When Hf3RuGa3 (Cmcm) is calculated with r2SCAN, the electric field gradient V_zz at Ru is 5.51 ×10²¹ V/m², the asymmetry parameter η of the Ru EFG tensor is 0.75, the Ru NQCC (absolute value) is 61.3 MHz and the highest Ru NQR frequency is 16.9 MHz.